Simulation summary

formula & space group & functional & result \\
\hline
Y$_5$Rh$_2$Pd intermetallic & I4/mcm & r2SCAN & nearest neighbours (Y–Rh) 2.85 Å; nearest neighbours (Y–Pd) 3.18 Å \\
Fe$_2$La$_3$N$_3$Si$_2$ & I4/mmm & r2SCAN & nearest neighbours (Si–N) 1.77 Å; nearest neighbours (Fe–Si) 2.35 Å; nearest neighbours (La–N) 2.50 Å \\
LaMg$_9$Al$_2$ intermetallic & I4$_1$/amd & r2SCAN & nearest neighbours (Mg–Al) 2.90 Å; nearest neighbours (La–Mg) 3.67 Å \\
Mg$_5$Rh$_4$In intermetallic & P4/mmm & r2SCAN & nearest neighbours (Mg–Rh) 2.64 Å; nearest neighbours (Mg–In) 3.10 Å \\
SrZn$_2$Bi$_2$ intermetallic & P$\bar{3}$m1 & r²SCAN+rVV10 & nearest neighbours (Zn–Bi) 2.78 Å; nearest neighbours (Sr–Bi) 3.38 Å \\
C$_{13}$H$_{17}$ClN$_4$O$_3$ & P$\bar{1}$ & r²SCAN+rVV10 & nearest neighbours (H–N) 1.06 Å; nearest neighbours (C–H) 1.08 Å; nearest neighbours (O–N) 1.23 Å; nearest neighbours (C–N) 1.31 Å; nearest neighbours (C–O) 1.42 Å; nearest neighbours (H–Cl) 1.98 Å \\
TlInAl$_2$Cl$_8$ (thallium indium aluminum chloride) & R$\bar{3}$ & r²SCAN+rVV10 & nearest neighbours (Al–Cl) 2.14 Å; nearest neighbours (In–Cl) 3.24 Å; nearest neighbours (Tl–Cl) 3.34 Å \\
Ti3Pd2Pt3 & Immm & r2SCAN & nearest neighbours (Ti–Pd) 2.61 Å; nearest neighbours (Ti–Pt) 2.63 Å \\
Ba$_2$GdUO$_6$ (barium gadolinium uranium oxide) & Fm$\bar{3}$m & r²SCAN+U & nearest neighbours (U–O) 2.14 Å; nearest neighbours (Gd–O) 2.26 Å; nearest neighbours (Ba–O) 3.12 Å \\
O3-type NaCrS2 & R-3m & r2SCAN & nearest neighbours (Cr–S) 2.44 Å; nearest neighbours (Na–S) 2.83 Å \\
PdZn$_2$In intermetallic & Cmcm & r2SCAN & nearest neighbours (Pd–Zn) 2.64 Å; nearest neighbours (Pd–In) 2.69 Å \\
Pb3SbBr3 & P21/m & r²SCAN+rVV10 & nearest neighbours (Pb–Br) 3.00 Å; nearest neighbours (Pb–Sb) 3.10 Å \\
Bi2TiO5 & Cmcm & r2SCAN & nearest neighbours (Ti–O) 1.82 Å; nearest neighbours (Bi–O) 2.19 Å \\
Pb4SnSe5 & R-3m & r²SCAN+rVV10 & nearest neighbours (Sn–Se) 3.01 Å; nearest neighbours (Pb–Se) 3.06 Å \\
Cu3MgFe2O8 & R-3m & r²SCAN+U & nearest neighbours (Fe–O) 1.88 Å; nearest neighbours (Cu–O) 1.99 Å; nearest neighbours (Mg–O) 2.05 Å \\
CsCuAlF6 & Imma & r²SCAN+U & nearest neighbours (Al–F) 1.79 Å; nearest neighbours (Cu–F) 1.91 Å; nearest neighbours (Cs–F) 3.05 Å \\
LaPt$_3$Ge$_2$ (lanthanum platinum germanide) & C2/m & r2SCAN & nearest neighbours (Pt–Ge) 2.42 Å; nearest neighbours (La–Ge) 3.15 Å; nearest neighbours (La–Pt) 3.18 Å \\
La6BiAs3Te2 & C2/m & r²SCAN+rVV10 & nearest neighbours (La–As) 3.06 Å; nearest neighbours (La–Bi) 3.26 Å; nearest neighbours (La–Te) 3.27 Å \\
AcAgCr$_2$O$_8$ (actinium silver chromium oxide) & P$\bar{3}$m1 & r2SCAN & nearest neighbours (Cr–O) 1.64 Å; nearest neighbours (Ag–O) 2.37 Å; nearest neighbours (Ac–O) 2.58 Å \\
B$_4$H$_{16}$KY & Cmcm & r2SCAN & nearest neighbours (B–H) 1.20 Å; nearest neighbours (Y–H) 2.29 Å; nearest neighbours (K–H) 2.66 Å \\
NbCo4Pt & F-43m & r2SCAN & nearest neighbours (Co–Co) 2.36 Å; nearest neighbours (Co–Pt) 2.78 Å; nearest neighbours (Nb–Co) 2.78 Å \\
K$_5$O$_2$TeZn & P4/mmm & r²SCAN+rVV10 & nearest neighbours (Zn–O) 1.78 Å; nearest neighbours (K–O) 2.70 Å; nearest neighbours (K–Te) 3.61 Å \\
B$_2$Cu$_2$Ni$_5$Si & P4/mbm & r2SCAN & nearest neighbours (Ni–B) 2.00 Å; nearest neighbours (Ni–Si) 2.34 Å; nearest neighbours (Cu–B) 2.35 Å \\
MgCo$_3$Al$_2$ intermetallic & P4/mmm & r2SCAN & nearest neighbours (Co–Al) 2.42 Å; nearest neighbours (Mg–Co) 2.60 Å \\